Calculated properties

With LDA, we obtain for SrCa₂PdAl₃Ge₂ [Amm2] a ΔH_f of -0.7 eV atom⁻¹.
Calculations on Ba₈Ti₃Nb₄O₂₄ [P3m1] with r2SCAN yield an average QTAIM atomic volume of Ba of 21.8 Å3, an average QTAIM atomic volume of Ti of 6.9 Å3, an average QTAIM atomic volume of Nb of 9.1 Å3 and an average QTAIM atomic volume of O of 13.3 Å3.
With r2SCAN, we obtain for Zr₂Rh₅ZnB₂ [P4/mbm] a volume per atom of 13 Å³/atom.
With r2SCAN, we obtain for CePd₃As₂ [C2/m] a per-atom electron population of the occupied As(4s) states of 1.6, an arsenic 4s band centre (filled states only, Fermi level at zero) of -11.81 eV, a per-atom electron population of the occupied As(4p) states of 3.6 and an arsenic 4p band centre (filled states only, Fermi level at zero) of -4.03 eV.
Calculations on Li₄FePtO₆ [C2] with r²SCAN+U yield a partial DOS of Fe 3d states at E_F per eV and Fe atom of 0.52, a partial DOS of Pt 5d states at E_F per eV and Pt atom of 1.01 and a partial DOS of O 2p states at E_F per eV and O atom of 0.54.
Calculations on RuVCl6 [P31m] with HSE06 yield a largest sphere-integrated V moment magnitude of 1.77 μB and a largest sphere-integrated Ru moment magnitude of 0.77 μB.
With r²SCAN + spin-orbit coupling, we obtain for LiTlPb2Br6 [R3] a VB spin splitting of 24 meV, a valence-band spin-splitting constant of 0.34 eV Å, an energy separation of the spin-split conduction bands of 230 meV and a conduction-band spin-splitting coefficient α of 1.3 eV Å.
With r2SCAN, we obtain for TiWMn [I4mm] a shear modulus μ of 119 GPa, a Young's modulus E of 304 GPa, a Poisson's coefficient ν of 0.28, a D_calc of 11.3 g/cm^3, a bulk modulus under hydrostatic loading of 231 GPa and a universal elastic anisotropy (A_U) of 0.12.
Calculations on conduction-band electrons in Mg₆HfO₈ [Fm3̄m] with HSE06 + spin-orbit coupling yield an absolute Seebeck coefficient S(T = 300 K) at doping level N = 1e+18 cm⁻³ of -365 μV/K, an absolute Seebeck coefficient S(T = 300 K) at doping level N = 1e+19 cm⁻³ of -179 μV/K and an absolute Seebeck coefficient S(T = 300 K) at doping level N = 1e+20 cm⁻³ of -52 μV/K.
Calculations on Ta4Al2CN [P312] with PET-OMat-S (machine-learned potential) yield a Hill shear modulus of 96.18 GPa, a Young's modulus (Voigt–Reuss–Hill average) of 245.7 GPa, a frequency of the highest optical mode at Γ in the computed cell of 673.2 1/cm, an E − E(P3̄m1 ordering) of -7.126 meV/atom, a Poisson's ratio (Hill) of 0.277 and a longitudinal sound speed in the polycrystalline material of 5.178 km/s.
Calculations on the (100) surface of RbAgHgTe2 [C2/m] (13.7 Å film) with mBEEF (remark: doubtful: it includes the strain energy of another functional's geometry) yield an E_surf of 0.1 J m-2.
With r2SCAN, we obtain for Ba2SrAu3 [P-3m1] a R(450 nm) of 14 %, a R(550 nm) of 43 %, a R(633 nm) of 48 % and a R(650 nm) of 48 %.